[r2SCAN+D4] Mg2Cd2SSe3 (P3m1): hole mass (harmonic mean over directions) = 0.472 m_e
[r²SCAN] KLi6BiO6 (R-3m): highest polar longitudinal frequency = 679 cm-1
[SevenNet-0 (machine-learned potential)] MgHgIn2F10 (P-1): shear modulus (Hill average) = 14.72 GPa, Young's modulus (Hill average) = 37.39 GPa, Poisson's ratio (Hill average) = 0.270, longitudinal speed of sound in a polycrystal = 3.075 km/s, transverse speed of sound in a polycrystal = 1.725 km/s, elastic Debye temperature = 229.4 K
[HSE06+D3] GaAsSe4 (P-42c): lowest optical phonon at the zone centre (negative if imaginary) = 41.11 cm⁻¹
[r²SCAN] ZnMnGa4S8 (C2), at 600 K: frequency below which heat is carried in 100 nm grains (50%) = 55 cm-1, frequency below which heat is carried in 100 nm grains (90%) = 92 cm-1
[r²SCAN] LiPdPSe4 (I4/mcm): energy above hull = 48 meV/atom, cohesive energy = 3.23 eV/atom, density = 4.34 g/cm³
[r²SCAN] BaAgGa2Si (Imm2): elastic constant (C11) = 96.0 GPa, elastic constant (C12) = 39.6 GPa, elastic constant (C13) = 50.2 GPa, elastic constant (C22) = 94.2 GPa, elastic constant (C23) = 37.0 GPa, elastic constant (C33) = 102 GPa
[a learned potential] amorphous La53Si37Al10 oxynitride with 8% N: density = 4.823 g/cm³, number density = 67.736 atoms/nm³, mean coordination of the cations = 5.745
[GGA-PBEsol] CaSc2In3 (P2/m): volume = 23.5 Å³ per atom
[r²SCAN] (0001)-oriented ZnMn4O8 surface (R-3m), 4 O termination above 4 Mn: work function = 6.61 eV
[r²SCAN] Lu3Pd2In3 (P-62m): shear modulus = 37 GPa, Young's modulus = 98 GPa
[WC] delafossite LaCuO2, +1% strain applied along the [11-20] axis: lowest optical phonon at the zone centre (negative if imaginary) = 118.1 cm⁻¹
[r2SCAN + SOC] C14H8O2 (P21/c): valence spin splitting = 0.00 meV, valence spin splitting coefficient α = 0.00 eV Å, conduction spin splitting = 0.00 meV, conduction spin splitting coefficient α = 0.00 eV Å
[HSE] ZrTa3Ge2 (I4mm) (remark: doubtful: it includes the strain energy of another functional's geometry): formation energy = -0.56 eV per atom
[r2SCAN+U shifted to the HSE06 gap] Mg2VWO6 (P1): refractive index at long wavelengths = 2.35, electronic permittivity = 5.53, refractive index at 589 nm = 2.40, birefringence at long wavelengths = 0.205, birefringence at 589 nm = 0.505, onset of direct absorption at 1 per μm = 1.29 eV
[r²SCAN] TlFeS2 (C2/m): net magnetic moment = 0.00 μB per atom